{"compound": "MgB12C2", "space_group": "Imma", "system": "C vacancy", "method": "r²SCAN with HSE06 band edges", "remark": "further charges may be stable", "full width at half maximum of the emission band at room temperature for hole capture at charge -1 [eV]": 0.38}
{"compound": "PN2F5", "space_group": "P1", "system": "at 1.5 GPa", "method": "r²SCAN+D3(BJ)", "minimum optical phonon frequency ω_min at the Γ point (imaginary modes negative) [cm⁻¹]": 46.85}
{"compound": "Ba5Re3O15(NO3)", "space_group": "P63cm", "method": "r2SCAN", "linear pressure coefficient of Eg [meV/GPa]": -31.7, "theoretical dE_g/d ln V [eV]": 1.71, "theoretical volume deformation potential of the minimum direct band gap [eV]": 1.63, "incompressibility K [GPa]": 54.0}
{"compound": "ε-Cu3Sn", "space_group": "Pmmn", "system": "-1.2% uniaxial strain along [010]", "method": "r2SCAN", "d_max from Cu to its first coordination shell [Å]": 2.976, "mean transverse normal strain [%]": 0.456}